DFT results

HSE12s gives Ta₂NbRu₂Cu (space group P4mm) a computed band-gap energy of 0.0 eV.
DFT-r2SCAN gives La₂Ir₃Sn (space group R3̄m) a computed band-gap energy of 0.0 eV.
DFT-HSE06 predicts that Pd8Sb2S (space group C2/m) has a computed band-gap energy of 0.0 eV.
DFT-HSE06 gives CdZn₃S₂Se₂ (space group Pmm2) a computed band-gap energy of 2.2 eV.
DFT-r2SCAN predicts that LiRuIrSi (space group F4̄3m) has a computed band-gap energy of 0.0 eV.
DFT-HSE06 predicts that Na3LaNp2Se6 (space group C2/m) has a computed band-gap energy of 1.5 eV.
DFT-HSE06 predicts that LiAgCl₂ (space group I4̄2d) has a computed band-gap energy of 4.1 eV.
r2SCAN+rVV10 gives FrSn₅Cl₁₁ (space group C2/m) a computed band-gap energy of 2.9 eV.
DFT-r2SCAN predicts that Fe5Ni7 (space group P4/mmm) has a computed band-gap energy of 0.0 eV.
DFT-HSE06 gives NaInNpBr₆ (space group P3̄1c) a computed band-gap energy of 1.4 eV.
DFT-HSE06 predicts that BaRu₂BP (space group I4mm) has a computed band-gap energy of 0.0 eV.
DFT-HSE06 predicts that KNa₂ZrF₈ (space group P2/m) has a computed band-gap energy of 4.2 eV.